Computed values

beta-BIBO (P21/c, #14), free carriers (electrons); HSE06 + SOC (remark: The electrons are so heavy that they may hop rather than move in bands, which the calculation assumes); Seebeck coefficient S at T = 600 K and doping concentration 1e+18 cm⁻³: -780 μV/K; Seebeck coefficient S at T = 600 K and doping concentration 1e+19 cm⁻³: -582 μV/K; Seebeck coefficient S at T = 600 K and doping concentration 1e+20 cm⁻³: -383 μV/K; Seebeck coefficient S at T = 600 K and doping concentration 1e+21 cm⁻³: -178 μV/K
orthorhombic ferrous disulfide, mobile holes (h⁺); r2SCAN + SOC (remark: The undoped crystal's own electrons and holes change the coefficient by 10 μV/K or more up to 10¹⁸ per cm³ at 900 K, and the second set's often at heavier doping and lower temperature too. Those values hang on the gap, and on giving electrons and holes the same relaxation time. r2SCAN usually makes a gap too narrow. HSE06 gives these bands a gap of 2.23 eV); Seebeck coefficient S at T = 600 K and doping concentration 1e+18 cm⁻³: 776 μV/K; Seebeck coefficient S at T = 600 K and doping concentration 1e+19 cm⁻³: 578 μV/K; Seebeck coefficient S at T = 600 K and doping concentration 1e+20 cm⁻³: 384 μV/K; Seebeck coefficient S at T = 600 K and doping concentration 1e+21 cm⁻³: 216 μV/K